At the r²SCAN+rVV10 level, Ag1 Li15 Mg9 Pd11 Sn12 in P3m1 (wavelength: 633, thickness: 10) shows a lowest plasma energy ħω_p over all polarisations of 5.49 eV, a second-highest principal plasma energy divided by the highest of 1, a width of the transparency window above the lowest plasmon of 0.09 eV, a 633 nm reflectivity of 71 %, a localized surface plasmon resonance quality factor −ε1/ε2 at 633 nm of 2.26 and a CIE L* of 55.
At the r2SCAN level, Cu5 Te4 in P3m1 (wavelength: 633, thickness: 10) shows a lowest plasma energy ħω_p over all polarisations of 1.88 eV, a second-highest principal plasma energy divided by the highest of 1, a 633 nm reflectivity of 36 %, a localized surface plasmon resonance quality factor −ε1/ε2 at 633 nm of 0.00, a CIE L* of 60 and a red–green coordinate a* of 7.
According to r2SCAN, Ag4 Ba4 K2 Li2 Po3 Te9 in Pmm2 (wavelength: 633, thickness: 10) has a lowest plasma energy ħω_p over all polarisations of 0.03 eV, a second-highest principal plasma energy divided by the highest of 0.99, a width of the transparency window above the lowest plasmon of 0.19 eV, a 633 nm reflectivity of 48 %, a localized surface plasmon resonance quality factor −ε1/ε2 at 633 nm of 0.00 and a CIE L* of 50.
According to r²SCAN+rVV10, Au5 Sr7 in C2/m has a lowest plasma energy ħω_p over all polarisations of 2.33 eV, a second-highest principal plasma energy divided by the highest of 0.95, an integrated solar absorptance A_sol of an optically flat surface of 37 %, a T_vis (daylight, 10 nm thick film) of 48 %, a localized surface plasmon resonance quality factor −ε1/ε2 at 633 nm of 0.97 and a 633 nm reflectivity of 68 %.
At the r²SCAN+rVV10 level, Cu3 K2 Se3 in Cmc2_1 shows a lowest plasma energy ħω_p over all polarisations of 0.08 eV, a second-highest principal plasma energy divided by the highest of 0.78, an integrated solar absorptance A_sol of an optically flat surface of 67 %, a T_vis (daylight, 10 nm thick film) of 96 %, a localized surface plasmon resonance quality factor −ε1/ε2 at 633 nm of 0.00 and a 633 nm reflectivity of 4 %.
At the r2SCAN level, Ge1 H2 K2 in P-1 shows a lowest plasma energy ħω_p over all polarisations of 1.20 eV, a second-highest principal plasma energy divided by the highest of 0.89, an integrated solar absorptance A_sol of an optically flat surface of 72 %, a localized surface plasmon resonance quality factor −ε1/ε2 at 555 nm of 0.00 and a 555 nm reflectivity of 16 %.